According to G0W0 from r2SCAN (with r2SCAN's spin-orbit coupling added), half-Heusler TiPtGe [F-43m] has a calculated excess of the least direct gap over the band gap by G0W0 with spin-orbit coupling of 0.94 eV.